First-principles data

crystal	symmetry	functional	result
TiSnO4	Pbcn	the study of doping limits (r²SCAN, against HSE06's band edges)	Fermi-level limit for hole doping, measured upward from the top of the valence band 1.50 eV; depth of the n-type pinning level below the bottom of the conduction band -0.06 eV
Na3Ce2MnSe6	C2/m	r²SCAN+rVV10	magnetization M 0.00 Bohr magnetons per atom